Calculated properties

L10 NiCu in P4/mmm; AM05; theoretical band gap: 0.00 eV
orthorhombic Au1 Rb1 S1 in Cmcm; HSE06 hybrid DFT; theoretical band gap: 2.88 eV